Calculated properties

When Sn2Ge8Se5STe4 (Amm2) is calculated with r²SCAN, the volume of the conventional unit cell is 1025 Å³ and the number of formula units Z is 2.
We ran r²SCAN on cubic Cs$_2$SnI$_6$ (dicesium tin hexaiodide) (Fm$\bar{3}$m) and found that its unit-cell volume (Z = 4) is 1660 Å³.
When rhombohedral ordered Sn$_{0.2}$Si$_{0.8}$C (R3m) is calculated with PET-OMat-S+D3(BJ) (machine-learned potential), the unit cell volume (hexagonal axes, 30 atoms) is 340.0 Å³.
We ran PET-MAD-S 1.6 (machine-learned potential) on SiGe7 (Amm2) and found that its volume of the conventional unit cell is 360.7 Å³, its number of formula units Z is 2 and its volume per atom is 22.54 Å³.
We ran HISS+SOC on PbGe5Si2 (Pmm2) and found that its conventional cell volume is 187.3 Å³ and its number of formula units Z is 1.
We ran LAK on NbBi (I41md) and found that its cell volume V is 195.1 Å³ and its number of formula units Z is 4.
When orthorhombic FeTi$_2$Ta (Ama2) is calculated with HSE, the unit cell volume is 243.6 Å³ and the number of atoms in the cell is 16.
When trigonal Mn$_3$BaSe$_4$ (P3$_1$21) is calculated with r²SCAN, the conventional cell volume is 727.7 Å³ and the number of formula units Z is 3.
When rhombohedral Al$_2$Fe$_{15}$Gd$_2$ (R$\bar{3}$m) is calculated with PBE+U, the cell volume (hexagonal axes) is 767.8 Å³ and the number of atoms in the cell is 57.
We ran HSE on rhombohedral Cd$_6$S$_5$O (R3) and found that its volume of the conventional unit cell (hexagonal axes, 36 atoms) is 856.5 Å³.
We ran GGA-PBEsol on trigonal CsGeBiBr$_6$ (P312) and found that its volume of the unit cell (9 atoms) is 366.2 Å³.
When monoclinic Cu$_2$RuO$_2$F$_4$ (C2/m) is calculated with LDA+U, the cell volume V is 222.7 Å³, the number of atoms in the cell is 18 and the volume per atom is 12.37 Å³.